Simulation summary

r2SCAN run on EuLu2F8 (space group C2/m, no. 12) finished: E_f = -4.32 eV atom⁻¹
r2SCAN run on Cr2B (space group I4/mcm, no. 140) finished: E_f = -0.22 eV atom⁻¹
PBEsol run on In4GaPSb4 (space group Cm, no. 8) finished: E_f = -0.09 eV atom⁻¹
revPBE run on szomolnokite (FeSO4·H2O) (space group C2/c, no. 15) finished: E_f = -1.04 eV atom⁻¹ [observed: formation enthalpy = -1243.7 kJ/mol for FeSO4(H2O) (298 K)]